Calculated properties

According to a calculation of effective masses (r²SCAN on HSE06's structure, without spin-orbit coupling), trigonal SrSnTeO₆ (P312, no. 149) has an average hole effective mass of 6.76 mₑ, an electron DOS mass of 0.44 mₑ, an effective electron mass m_n* in the direction of lowest mass of 0.40 mₑ, an electron effective mass in the heaviest direction of 0.57 mₑ, an energy of the next band above the CBM at the same k-point, relative to the CBM of 3.18 eV and a density of states effective mass of holes m_dh of 10.02 mₑ.